Calculated properties

When SrCa3Ir2Au2In8 (Cm) is calculated with DFT-r2SCAN, the average distance from Sr to its 13 nearest neighbors is 3.433 Å and the average distance from Ca to its 13 nearest neighbors is 3.371 Å.